Computed values

1. Ti4NiCd (space group P4/mmm): r2SCAN volume of the conventional unit cell (Z = 1) 98.16 Å³, volume per atom 16.36 Å³
2. PbHg₃Te₄ (space group Pm3̄m, #221): LDA volume of the conventional unit cell 218.8 Å³, number of atoms in the cell 8
3. Ni₄MgAs₂ (space group P4₂/mnm, #136): r2SCAN volume of the conventional unit cell 186.1 Å³, number of formula units Z 2, volume per atom 13.29 Å³
4. BiTaNa₂O₆ (space group Fm3̄m, #225): r2SCAN volume of the conventional unit cell 523.2 Å³, number of formula units Z 4
5. FeAu (space group P4/mmm): HSE06 volume of the conventional unit cell (Z = 1) 31.33 Å³
6. LuVO4 (space group P2/c): LDA volume of the conventional unit cell (Z = 2) 126.0 Å³, volume per atom 10.50 Å³
7. Pb₂TeS (space group P4/mmm, #123): PBEsol volume of the conventional unit cell (4 atoms) 118.9 Å³
8. Sr₄SeSI₄ (space group C2/m, #12): vdW-DF-C09 volume of the conventional unit cell (20 atoms) 729.2 Å³
9. antifluorite Li₂O: PET-MAD-S 1.6+D3(BJ) (machine-learned potential) volume of the conventional unit cell (12 atoms) 92.81 Å³
10. La2ZnGeO2 (space group P63/mmc): r2SCAN volume of the conventional unit cell (12 atoms) 232.6 Å³
11. InScN2 (space group Cm): PBEsol volume of the conventional unit cell 235.4 Å³, number of atoms in the cell 16, volume per atom 14.71 Å³
12. WNiSiO₆ (space group P1, #1): r²SCAN+U volume of the conventional unit cell 851.8 Å³, number of formula units Z 8